Simulation summary

## silver bismuth diselenide [Fdd2]
r2SCAN+rVV10 results
Ag-site Vzz: -2.51 ×10²¹ V/m²
asymmetry parameter of the electric field gradient at Ag: 0.21
Bi-site Vzz: -5.24 ×10²¹ V/m²
asymmetry parameter of the electric field gradient at Bi: 0.06
unsigned quadrupole coupling constant (QCC) of Bi: 53.4 MHz
highest Bi NQR frequency: 8.90 MHz

## Ag4In2Ga [P3m1]
r²SCAN results
Ga-site Vzz: -6.55 ×10²¹ V/m²
asymmetry parameter of the electric field gradient at Ga: 0.00
unsigned quadrupole coupling constant (QCC) of Ga: 27.1 MHz
highest Ga NQR frequency: 13.5 MHz